Calculated properties

Calculations on tetragonal ordered Cd₀.₅Zn₀.₅O (I4̄2d, #122) with r2SCAN+rVV10 yield a V/N of 14 Å^3/atom.

With r2SCAN+rVV10, we obtain for K2U3Te4O18 (P-1) a heat of formation of -2.3 eV atom⁻¹.

With GGA-PBEsol, we obtain for Pb2SbAsO4I2 (Amm2) a hole effective mass mh* harmonically averaged over directions of 0.990 m_0, an isotropic shear modulus μ (Hill approximation) of 12.57 GPa, an E_Hill of 34.73 GPa, an ω_max(Γ) of the simulation cell of 542.6 cm⁻¹, a VRH Poisson's ratio of 0.382 and a longitudinal wave velocity of the polycrystalline aggregate of 2.976 km/s.

Calculations on La5Al (Cmmm) with GGA-PBEsol (remark: without LO-TO splitting) yield a highest phonon wavenumber at q = 0 (without LO–TO splitting) of 173 cm⁻¹.

Calculations on tetragonal CuAlSi₂P₄ (I4̄, #82) with HSE yield a computed energy gap of 1.7 eV.

Calculations on holes in hexagonal dysprosium sesquioxide with HSE yield a Seebeck coefficient at 900 K and a carrier concentration of 1e+18 cm⁻³ of 792 μV K⁻¹, a Seebeck coefficient at 900 K and a carrier concentration of 1e+19 cm⁻³ of 594 μV K⁻¹, a Seebeck coefficient at 900 K and a carrier concentration of 1e+20 cm⁻³ of 400 μV K⁻¹ and a Seebeck coefficient at 900 K and a carrier concentration of 1e+21 cm⁻³ of 232 μV K⁻¹.

Calculations on tetragonal Mg₂MoO₄ (P4₁22, #91) with HSE yield an optical dielectric constant of 3.83, a refractive index (RI) of 1.96, a birefringence Δn of 0.018, a below-bandgap Fresnel reflectance of 0.105 and an electronic dipole polarizability of 9.14 Å³ per formula unit.

With r²SCAN, we obtain for rhombohedral AgNiSe₂ (R3̄m, #166) a V/N of 18 Å^3/atom.

With r²SCAN, we obtain for monoclinic potassium hydrogen disilicate (C2/m, #12) a hole effective mass along a of 13 m_0, a hole effective mass along the b axis of 17 m_0 and a hole effective mass perpendicular to the ab plane of 38 m_0.

Calculations on trigonal CoCrO₄H₂ (P3̄m1, #164) with r2SCAN+U yield a mean net atomic charge of Co from Bader analysis of 1.53 e, a mean net atomic charge of Cr from Bader analysis of 1.86 e, a mean net atomic charge of O from Bader analysis of -1.17 e and a mean net atomic charge of H from Bader analysis of 0.65 e.

With r²SCAN, we obtain for hexagonal AgAuAl₂O₄ (P6̄m2, #187) (absolute temperature 600 K) an intragrain lattice thermal conductivity along a for a grain size of 100 nm of 16 W m⁻¹ K⁻¹, a κL ∥ b (within one 100 nm grain) of 16 W m⁻¹ K⁻¹ and a c-axis κph within one 100 nm crystallite of 6.2 W m⁻¹ K⁻¹.

Calculations on a Cl dopant on an O site in monoclinic Pb₃GeO₅ (P2₁, #4) (Wyck. 2a, frac. coords. 0.12 0.69 0.89, most defect-favoring growth limit) with r2SCAN with HSE06 band edges (remark: further charges may be stable) yield a formation energy E_f of the defect with charge +1 for a Fermi level at the top of the valence band of -0.74 eV and a formation energy E_f of the defect with charge 0 for a Fermi level at the top of the valence band of 2.53 eV.

With r²SCAN, we obtain for orthorhombic PtCu₂Zn₈ (Imm2, #44) a small-sphere absorption in water over the 400–700 nm range of 14 μm²/μm³ and a small-sphere absorption in water over the 700–1350 nm range of 3.2 μm²/μm³.

With r²SCAN, we obtain for hexagonal YPdAl (P-62m) an electronic density of states at the Fermi level N(EF) of 0.67 per eV per atom.

With r²SCAN, we obtain for tetragonal PdAu₂In (I4̄m2, #119) a heat of formation of -0.3 eV atom⁻¹.

Calculations on a 2D sheet of triclinic ScSe₂ (P1̄, #2) (1 monolayer) with r2SCAN+D3(BJ) yield a cleavage energy Ecl of 0.4 J/m².

With r²SCAN, we obtain for PbBiO2Cl (Cmcm) a heat of formation of -1.4 eV atom⁻¹.

Calculations on a missing S atom in orthorhombic digallium trisulfide (Imm2, #44) (Wyck. 2a, frac. coords. 0 0 0.24, most defect-favoring growth limit) with r2SCAN with HSE06 band edges yield an E_form (EF at midgap) of 0.62 eV.

Calculations on cubic Ca₄SiP₄ (P4̄3n, #218) with r2SCAN shifted to the HSE06 gap yield a long-wavelength refractive index of 2.79, an optical dielectric constant of 7.77, an optical constant n at 589 nm of 3.28, an optical absorption edge at 1 μm⁻¹ (direct transitions only) of 2.15 eV, a computed absorption threshold measured from the band-gap energy of 0.21 eV and an optical absorption edge at 10 μm⁻¹ (direct transitions only) of 2.53 eV.

Calculations on a missing Ga atom in orthorhombic Ca₅Ga₆O₁₄ (Cmc2₁, #36) (site multiplicity 8, Wyckoff letter b, coordinates 0.24, 0.1, 0.27) with r2SCAN with HSE06 band edges yield a PL FWHM (300 K, electron capture, initial charge -2) of 0.71 eV.

Calculations on SrCaCu2O4 (I4/mmm) with r²SCAN yield a computed smallest direct gap of 0.95 eV.

Calculations on orthorhombic UVSe₃ (Pnma, #62) (absolute temperature 300 K) with r²SCAN yield a phonon frequency at which cumulative κ_lat reaches 50% of the total of 39 cm⁻¹ and a phonon frequency at which cumulative κ_lat reaches 90% of the total of 134 cm⁻¹.

Calculations on tetragonal Sr₂CoTeSe₅ (I4̄m2, #119) with r²SCAN yield a net magnetization of 0.0 Bohr magnetons per atom.

With r2SCAN+rVV10, we obtain for rutile-type IrO₂(100) on top of zircon-type HfSiO₄(101) (remark: this method failed a lab check: work of separation) a W_sep of 1.87 J/m².

Calculations on rhombohedral Hf₂CSb (R3̄m, #166) with r²SCAN yield a principal EFG component Vzz at the Hf site of 5.27 ×10²¹ V/m², a Hf-site field-gradient asymmetry parameter of 0.00, a Hf quadrupolar coupling magnitude of 429 MHz, a max. NQR freq. (Hf) of 92.0 MHz, a principal EFG component Vzz at the C site of 0.09 ×10²¹ V/m² and a C-site field-gradient asymmetry parameter of 0.00.

With r²SCAN, we obtain for rhombohedral HgB₂GeO₆ (R3̄, #148) (-2.25% biaxial strain in (112̄0), no Poisson relaxation) an average nearest-neighbor distance of 1.512 Å, a minimum distance from O to its nearest neighbors of 1.366 Å and a maximum first-shell bond length around oxygen of 1.370 Å.

With r2SCAN+rVV10 with HSE06 band edges, we obtain for Zr(0001) on a BaO-terminated cubic perovskite-type BaSnO₃(001) substrate an electron injection barrier of -1.34 eV.

With r2SCAN+U+rVV10 shifted to the HSE06 gap, we obtain for monoclinic NiMn₅O₁₂ (C2/m, #12) an optical absorption edge at 1 μm⁻¹ (direct transitions only) of 3.01 eV, a computed absorption threshold measured from the band-gap energy of 0.16 eV, an optical absorption edge at 10 μm⁻¹ (direct transitions only) of 3.09 eV, an absorption coefficient at 589 nm from direct transitions of 0.00 per μm and a theoretical maximum power conversion efficiency of a 0.5 μm thick solar cell from direct absorption of 4.2 %.

With r²SCAN, we obtain for Heusler Ni2ZrGa (Fm-3m) a first moment of the normalized nickel partial phonon density of states of 126 cm⁻¹, a first moment of the normalized zirconium partial phonon density of states of 178 cm⁻¹ and a first moment of the normalized gallium partial phonon density of states of 160 cm⁻¹.

Calculations on orthorhombic BaSr₂Pt (Cmcm, #63) with r2SCAN+rVV10 yield a spectral reflectance R(λ) at 450 nm of 37 %, a spectral reflectance R(λ) at 550 nm of 54 %, a spectral reflectance R(λ) at 633 nm of 55 % and a spectral reflectance R(λ) at 650 nm of 55 %.

Calculations on monoclinic Ba₃FeGe₅O₁₄ (C2, #5) with r2SCAN+U yield a principal EFG component Vzz at the Fe site of 18.0 ×10²¹ V/m² and a Fe-site field-gradient asymmetry parameter of 0.05.

With r2SCAN+rVV10, we obtain for Y3InTe2 (Immm) a CIELAB lightness of 68, an a* value of -1, a CIELAB b* of 5 and a C*ab of 5.